[PET-OMat-S (machine-learned potential)] CsCl-type CoFe: unit cell volume (Z = 1) = 22.95 Å³, volume per atom = 11.48 Å³
[r2SCAN] rock-salt FK: unit cell volume = 150.0 Å³, number of atoms in the cell = 8
[PBE] CaPt8Be4 intermetallic (I4/mmm): unit cell volume (Z = 2) = 369.2 Å³
[r2SCAN] MnFe2Pt intermetallic (P4/mmm): unit cell volume = 55.08 Å³, number of formula units Z = 1
[PBE] Be4MoCr intermetallic (P-3m1): unit cell volume = 116.6 Å³, number of atoms in the cell = 12
[r2SCAN] bismuth magnesium tin oxide Bi2MgSnO6 (P21/c): unit cell volume (20 atoms) = 255.4 Å³
[r2SCAN] chromium iron silicide CrFe11Si4 (P4mm): unit cell volume = 178.9 Å³, number of atoms in the cell = 16
[EAM (force field)] FeNi2Pt intermetallic (Pmmm): unit cell volume (4 atoms) = 46.15 Å³, volume per atom = 11.54 Å³
[r2SCAN] TmPtIn intermetallic (P-62m): unit cell volume (Z = 3) = 188.5 Å³
[r2SCAN] LuAuAg intermetallic (I4mm): unit cell volume = 119.3 Å³, number of atoms in the cell = 6
[PBEsol] Al3AsInSb3 (Pm): unit cell volume = 231.2 Å³, number of formula units Z = 1
[PET-OMAD-S (machine-learned potential)] As3Ga5PSb (Imm2): unit cell volume = 464.5 Å³, number of atoms in the cell = 20, volume per atom = 23.22 Å³